## NpK2Br2Cl4 (#139), Np-237 Moessbauer spectrometry
r²SCAN results
isomer shift against NpAl2 (Np): -5 mm/s